Computed values

Within r²SCAN+U, elpasolite K₂NaCrF₆(110) is found to have a surface ionization energy of 5.83 eV. A vacant niobium site (Va_Nb) in half-Heusler NbFeSb (growth conditions most conducive to defect formation) was studied in r²SCAN with HSE06 band edges, where its formation energy with Fermi level at valence band top (charge -1) equals 2.63 eV, its formation energy with Fermi level at valence band top (charge -2) equals 3.32 eV and its formation energy with Fermi level at valence band top (charge -3) equals 4.51 eV. Within DFT-r2SCAN, Pb₂Hf₇O₁₆ in R3̄ is found to have an electronic permittivity of 4.89, a lowest optical vibration at Γ of 51 cm⁻¹, a highest vibration at Γ, with the longitudinal shift of 778 cm⁻¹ and a mean frequency of the polar vibrations of 96 cm⁻¹. Mn₆ZnSn in Pm was studied in DFT-PBEsol, where its formation energy equals 0.15 eV/atom. Within DFT-r2SCAN, ilmenite-type MgGeO₃ in R3̄ is found to have a distance to the next valence band of 0.01 eV. Ca₂RhPd₃Sb₄ in P4̄m2 was studied in DFT-r2SCAN, where its reflectance (450 nm) equals 36 %, its reflectance (550 nm) equals 46 %, its reflectance (633 nm) equals 59 % and its reflectance (650 nm) equals 61 %. SmDyNCl₃ in C2/m was studied in r²SCAN+rVV10 (remark: 4f levels left out), where its energy above hull equals 8 meV/atom and its density equals 5.26 g/cm³. Sr₄TeSe₃ in P4/mmm was studied in SevenNet-l3i5 (machine-learned potential), where its bulk modulus equals 37 GPa. Within DFT-HSE06, HfGeSe₃ in Pnma is found to have a calculated band gap of 1.31 eV. TiVO₄ in I4̄ was studied in r²SCAN+U, where its bulk modulus equals 197 GPa. SrIn₆Sn₄ in P6̄m2 was studied in DFT-r2SCAN, where its formation energy equals -0.07 eV/atom. the PbSn₀.₅Ti₀.₅O₃/La₀.₅Bi₀.₅ScO₃ heterojunction, (001) orientation, at the in-plane lattice constant of KSbO₃ was studied in a dielectric-dependent hybrid + spin-orbit coupling, where its hole barrier from the first layer into the second equals -0.054 eV, its calculated first layer's gap equals 3.208 eV and its calculated second layer's gap equals 3.790 eV.